DFT results

When Y3Si2 (Immm) is calculated with DFT (r2SCAN), the absorption cross section per unit volume of a small sphere in water from 400 to 700 nm is 16 μm²/μm³ and the absorption cross section per unit volume of a small sphere in water from 700 to 1350 nm is 7.0 μm²/μm³. We ran r²SCAN+rVV10 on 1T-CrS2 and found that its absorption cross section per unit volume of a small sphere in water from 400 to 700 nm is 13 μm²/μm³ and its absorption cross section per unit volume of a small sphere in water from 700 to 1350 nm is 13 μm²/μm³. When MoRu (C2/m) is calculated with DFT (r2SCAN), the absorption cross section per unit volume of a small sphere in water from 400 to 700 nm is 7.5 μm²/μm³ and the absorption cross section per unit volume of a small sphere in water from 700 to 1350 nm is 2.6 μm²/μm³. When MgCu9Sb2 (R-3m) is calculated with DFT (r2SCAN), the absorption cross section per unit volume of a small sphere in water from 400 to 700 nm is 15 μm²/μm³ and the absorption cross section per unit volume of a small sphere in water from 700 to 1350 nm is 2.8 μm²/μm³. When Y3ZnN (Pm-3m) is calculated with DFT (r2SCAN), the absorption cross section per unit volume of a small sphere in water from 400 to 700 nm is 15 μm²/μm³ and the absorption cross section per unit volume of a small sphere in water from 700 to 1350 nm is 5.7 μm²/μm³. When Pd3Cu2Au2 (C2/m) is calculated with DFT (r2SCAN), the absorption cross section per unit volume of a small sphere in water from 400 to 700 nm is 20 μm²/μm³ and the absorption cross section per unit volume of a small sphere in water from 700 to 1350 nm is 4.4 μm²/μm³. We ran DFT (r2SCAN) on CaAg3Rh4O12 (Im-3) and found that its absorption cross section per unit volume of a small sphere in water from 400 to 700 nm is 14 μm²/μm³ and its absorption cross section per unit volume of a small sphere in water from 700 to 1350 nm is 5.1 μm²/μm³. We ran DFT (r2SCAN) on MgTi4Rh5 (P4/mmm) and found that its absorption cross section per unit volume of a small sphere in water from 400 to 700 nm is 10 μm²/μm³ and its absorption cross section per unit volume of a small sphere in water from 700 to 1350 nm is 6.8 μm²/μm³.